First-principles data

Formula  Space group  Theory  Result
Au1 Ge4 La2 Pd3  P-4m2  r2SCAN  principal EFG component V<sub>zz</sub> at the La site 2.65 ×10²¹ V/m²; La quadrupolar asymmetry parameter η<sub>Q</sub> 0.30; magnitude of e²qQ/h at the La site 13.2 MHz; highest-frequency La NQR line 2.80 MHz
As4 La5 S1  Immm  r2SCAN+rVV10  principal EFG component V<sub>zz</sub> at the S site 0.54 ×10²¹ V/m²; S quadrupolar asymmetry parameter η<sub>Q</sub> 0.88; magnitude of e²qQ/h at the S site 0.907 MHz; highest-frequency S NQR line 0.508 MHz
monoclinic C5H11CoNO7S  P2_1, No. 4  r2SCAN+rVV10  principal EFG component V<sub>zz</sub> at the N site -8.46 ×10²¹ V/m²; N quadrupolar asymmetry parameter η<sub>Q</sub> 0.49; magnitude of e²qQ/h at the N site 4.18 MHz; highest-frequency N NQR line 3.64 MHz; principal EFG component V<sub>zz</sub> at the Co site -11.8 ×10²¹ V/m²; Co quadrupolar asymmetry parameter η<sub>Q</sub> 0.54
Ag1 Ni1 S3 Sb1  P2<sub>1</sub>2<sub>1</sub>2<sub>1</sub>  r2SCAN  principal EFG component V<sub>zz</sub> at the Ag site 5.15 ×10²¹ V/m²; Ag quadrupolar asymmetry parameter η<sub>Q</sub> 0.46; principal EFG component V<sub>zz</sub> at the Ni site -11.6 ×10²¹ V/m²; Ni quadrupolar asymmetry parameter η<sub>Q</sub> 0.31; magnitude of e²qQ/h at the Ni site 45.3 MHz; highest-frequency Ni NQR line 23.0 MHz
C<sub>8</sub>H<sub>14</sub>N<sub>4</sub>O  P-1  r2SCAN+rVV10  principal EFG component V<sub>zz</sub> at the O site -12.7 ×10²¹ V/m²; O quadrupolar asymmetry parameter η<sub>Q</sub> 0.59; magnitude of e²qQ/h at the O site 7.88 MHz; highest-frequency O NQR line 2.23 MHz
C<sub>8</sub>H<sub>2</sub>Ni<sub>2</sub>O<sub>6</sub>  R-3  r2SCAN+rVV10  principal EFG component V<sub>zz</sub> at the Ni site 11.1 ×10²¹ V/m²; Ni quadrupolar asymmetry parameter η<sub>Q</sub> 0.12; magnitude of e²qQ/h at the Ni site 43.6 MHz; highest-frequency Ni NQR line 21.8 MHz; principal EFG component V<sub>zz</sub> at the H site 2.88 ×10²¹ V/m²; H quadrupolar asymmetry parameter η<sub>Q</sub> 0.06
Mg2TiZn3  P4/mmm  r2SCAN  principal EFG component V<sub>zz</sub> at the Mg site -0.12 ×10²¹ V/m²; Mg quadrupolar asymmetry parameter η<sub>Q</sub> 0.00; magnitude of e²qQ/h at the Mg site 0.573 MHz; highest-frequency Mg NQR line 0.172 MHz; principal EFG component V<sub>zz</sub> at the Ti site 3.72 ×10²¹ V/m²; Ti quadrupolar asymmetry parameter η<sub>Q</sub> 0.00
TlBaO2Br  Cmcm  r2SCAN  principal EFG component V<sub>zz</sub> at the Br site 6.12 ×10²¹ V/m²; Br quadrupolar asymmetry parameter η<sub>Q</sub> 0.42; magnitude of e²qQ/h at the Br site 45.7 MHz; highest-frequency Br NQR line 23.5 MHz; principal EFG component V<sub>zz</sub> at the O site 17.0 ×10²¹ V/m²; O quadrupolar asymmetry parameter η<sub>Q</sub> 0.00
K2 Mo1 O3 S1  C2/m  r2SCAN  principal EFG component V<sub>zz</sub> at the Mo site 3.29 ×10²¹ V/m²; Mo quadrupolar asymmetry parameter η<sub>Q</sub> 0.05; magnitude of e²qQ/h at the Mo site 1.75 MHz; highest-frequency Mo NQR line 0.524 MHz; principal EFG component V<sub>zz</sub> at the S site 4.75 ×10²¹ V/m²; S quadrupolar asymmetry parameter η<sub>Q</sub> 0.14
SrIrF6  P-1  r2SCAN  principal EFG component V<sub>zz</sub> at the Sr site -3.16 ×10²¹ V/m²; Sr quadrupolar asymmetry parameter η<sub>Q</sub> 0.50; magnitude of e²qQ/h at the Sr site 23.3 MHz; highest-frequency Sr NQR line 3.81 MHz
Ag1 La1 Pd1 Zn1  R3m  r2SCAN  principal EFG component V<sub>zz</sub> at the La site -6.48 ×10²¹ V/m²; La quadrupolar asymmetry parameter η<sub>Q</sub> 0.00; magnitude of e²qQ/h at the La site 32.3 MHz; highest-frequency La NQR line 6.92 MHz; principal EFG component V<sub>zz</sub> at the Pd site 9.92 ×10²¹ V/m²; Pd quadrupolar asymmetry parameter η<sub>Q</sub> 0.00
Gd1 O6 Pa2  Immm  r2SCAN  principal EFG component V<sub>zz</sub> at the Gd site 1.18 ×10²¹ V/m²; Gd quadrupolar asymmetry parameter η<sub>Q</sub> 0.41; magnitude of e²qQ/h at the Gd site 36.2 MHz; highest-frequency Gd NQR line 18.6 MHz
Co2 Hf2 Pt1  P4/mbm  r2SCAN  principal EFG component V<sub>zz</sub> at the Hf site 10.2 ×10²¹ V/m²; magnitude of e²qQ/h at the Hf site 831 MHz; highest-frequency Hf NQR line 177 MHz; principal EFG component V<sub>zz</sub> at the Co site 3.81 ×10²¹ V/m²
Ba1 Ni2 Sb2  I4/mmm  r2SCAN  principal EFG component V<sub>zz</sub> at the Ba site -2.87 ×10²¹ V/m²; Ba quadrupolar asymmetry parameter η<sub>Q</sub> 0.00; magnitude of e²qQ/h at the Ba site 16.4 MHz; highest-frequency Ba NQR line 8.19 MHz; principal EFG component V<sub>zz</sub> at the Ni site 0.42 ×10²¹ V/m²; Ni quadrupolar asymmetry parameter η<sub>Q</sub> 0.00
Cr1 F5 Mg1  Immm  r2SCAN+U  principal EFG component V<sub>zz</sub> at the Mg site -3.70 ×10²¹ V/m²; Mg quadrupolar asymmetry parameter η<sub>Q</sub> 0.55; magnitude of e²qQ/h at the Mg site 17.8 MHz; highest-frequency Mg NQR line 5.08 MHz; principal EFG component V<sub>zz</sub> at the Cr site 0.84 ×10²¹ V/m²; Cr quadrupolar asymmetry parameter η<sub>Q</sub> 0.47
MoP2O6(P2O7)  P212121  r2SCAN  principal EFG component V<sub>zz</sub> at the Mo site -3.18 ×10²¹ V/m²; Mo quadrupolar asymmetry parameter η<sub>Q</sub> 0.59; magnitude of e²qQ/h at the Mo site 1.69 MHz; highest-frequency Mo NQR line 0.479 MHz
CuC<sub>2</sub>N<sub>8</sub>·H<sub>2</sub>O  C2/c  r2SCAN  principal EFG component V<sub>zz</sub> at the Cu site -11.8 ×10²¹ V/m²; Cu quadrupolar asymmetry parameter η<sub>Q</sub> 0.10; magnitude of e²qQ/h at the Cu site 62.7 MHz; highest-frequency Cu NQR line 31.4 MHz; principal EFG component V<sub>zz</sub> at the C site -1.02 ×10²¹ V/m²; C quadrupolar asymmetry parameter η<sub>Q</sub> 0.33
Nb7V  I4/mmm  r2SCAN  principal EFG component V<sub>zz</sub> at the V site 0.90 ×10²¹ V/m²; V quadrupolar asymmetry parameter η<sub>Q</sub> 0.06; magnitude of e²qQ/h at the V site 1.14 MHz; highest-frequency V NQR line 0.243 MHz
ordered In<sub>0.5</sub>Ga<sub>0.5</sub>As<sub>0.5</sub>P<sub>0.5</sub>  R3m  r2SCAN+rVV10  principal EFG component V<sub>zz</sub> at the P site -1.57 ×10²¹ V/m²; P quadrupolar asymmetry parameter η<sub>Q</sub> 0.00
Ni1 Sc2  Fd-3m  r2SCAN  principal EFG component V<sub>zz</sub> at the Ni site 0.87 ×10²¹ V/m²; Ni quadrupolar asymmetry parameter η<sub>Q</sub> 0.00; magnitude of e²qQ/h at the Ni site 3.40 MHz; highest-frequency Ni NQR line 1.70 MHz
Au3 Ca2 Ge4 Mg1  P-4m2  r2SCAN  principal EFG component V<sub>zz</sub> at the Ca site 1.56 ×10²¹ V/m²; Ca quadrupolar asymmetry parameter η<sub>Q</sub> 0.26; magnitude of e²qQ/h at the Ca site 1.54 MHz; highest-frequency Ca NQR line 0.328 MHz; principal EFG component V<sub>zz</sub> at the Mg site -0.76 ×10²¹ V/m²; Mg quadrupolar asymmetry parameter η<sub>Q</sub> 0.00
In1 Pt2 Si1 Sr1  P4/nmm  r2SCAN  principal EFG component V<sub>zz</sub> at the Sr site 4.04 ×10²¹ V/m²; Sr quadrupolar asymmetry parameter η<sub>Q</sub> 0.00; magnitude of e²qQ/h at the Sr site 29.8 MHz; highest-frequency Sr NQR line 4.96 MHz; principal EFG component V<sub>zz</sub> at the In site -5.05 ×10²¹ V/m²; In quadrupolar asymmetry parameter η<sub>Q</sub> 0.00
Na3 Np1 S6 Zr2  C2/m  r2SCAN  principal EFG component V<sub>zz</sub> at the Zr site -1.60 ×10²¹ V/m²; Zr quadrupolar asymmetry parameter η<sub>Q</sub> 0.01; magnitude of e²qQ/h at the Zr site 6.81 MHz; highest-frequency Zr NQR line 2.04 MHz
Rh1 Ru1  P-3m1  r2SCAN  principal EFG component V<sub>zz</sub> at the Ru site 0.33 ×10²¹ V/m²; Ru quadrupolar asymmetry parameter η<sub>Q</sub> 0.00; magnitude of e²qQ/h at the Ru site 3.69 MHz; highest-frequency Ru NQR line 1.11 MHz; principal EFG component V<sub>zz</sub> at the Rh site 0.78 ×10²¹ V/m²; Rh quadrupolar asymmetry parameter η<sub>Q</sub> 0.00
La2IrPdP2  P-6m2  r2SCAN  principal EFG component V<sub>zz</sub> at the La site -5.35 ×10²¹ V/m²; La quadrupolar asymmetry parameter η<sub>Q</sub> 0.00; magnitude of e²qQ/h at the La site 26.6 MHz; highest-frequency La NQR line 5.71 MHz
H1 O12 P4 Sm1  P-1  r2SCAN  principal EFG component V<sub>zz</sub> at the H site 2.95 ×10²¹ V/m²; H quadrupolar asymmetry parameter η<sub>Q</sub> 0.12; magnitude of e²qQ/h at the H site 0.204 MHz; highest-frequency H NQR line 0.159 MHz
Cs2 O12 Pa3 Re1  R-3m  r2SCAN  principal EFG component V<sub>zz</sub> at the Cs site 0.89 ×10²¹ V/m²; Cs quadrupolar asymmetry parameter η<sub>Q</sub> 0.00; magnitude of e²qQ/h at the Cs site 0.073 MHz; highest-frequency Cs NQR line 0.016 MHz; principal EFG component V<sub>zz</sub> at the Pa site 13.3 ×10²¹ V/m²; Pa quadrupolar asymmetry parameter η<sub>Q</sub> 0.69
Ge1 La2 Pt4 Sb3  P-4m2  r2SCAN  principal EFG component V<sub>zz</sub> at the La site -0.79 ×10²¹ V/m²; magnitude of e²qQ/h at the La site 3.96 MHz; highest-frequency La NQR line 0.846 MHz; principal EFG component V<sub>zz</sub> at the Ge site -7.47 ×10²¹ V/m²; Ge quadrupolar asymmetry parameter η<sub>Q</sub> 0.00
Co1 Ge2 Rh1 Y1  I-4m2  r2SCAN  principal EFG component V<sub>zz</sub> at the Rh site -1.07 ×10²¹ V/m²; Rh quadrupolar asymmetry parameter η<sub>Q</sub> 0.30; principal EFG component V<sub>zz</sub> at the Ge site 6.28 ×10²¹ V/m²; Ge quadrupolar asymmetry parameter η<sub>Q</sub> 0.52; magnitude of e²qQ/h at the Ge site 29.8 MHz; highest-frequency Ge NQR line 4.85 MHz
Tl2Ni2O5  P4/mmm  r2SCAN+U  principal EFG component V<sub>zz</sub> at the Ni site 4.05 ×10²¹ V/m²; Ni quadrupolar asymmetry parameter η<sub>Q</sub> 0.00; magnitude of e²qQ/h at the Ni site 15.9 MHz; highest-frequency Ni NQR line 7.93 MHz
UO2(IO3)2  P21/c  r2SCAN  principal EFG component V<sub>zz</sub> at the U site 88.8 ×10²¹ V/m²; U quadrupolar asymmetry parameter η<sub>Q</sub> 0.12; principal EFG component V<sub>zz</sub> at the I site -59.9 ×10²¹ V/m²; I quadrupolar asymmetry parameter η<sub>Q</sub> 0.34; magnitude of e²qQ/h at the I site 996 MHz; highest-frequency I NQR line 292 MHz
La2Ir2In  P4/mbm  r2SCAN  principal EFG component V<sub>zz</sub> at the La site -11.1 ×10²¹ V/m²; magnitude of e²qQ/h at the La site 55.2 MHz; highest-frequency La NQR line 11.7 MHz; principal EFG component V<sub>zz</sub> at the In site 4.64 ×10²¹ V/m²; In quadrupolar asymmetry parameter η<sub>Q</sub> 0.00